[SevenNet-0 (machine-learned potential)] intermetallic KZnBi in P4/nmm, No. 129: cell volume = 194.8 Å³, number of formula units Z = 2
[r2SCAN meta-GGA] intermetallic TaPt2 in Cmcm, No. 63: cell volume = 193.4 Å³, number of atoms in the cell = 12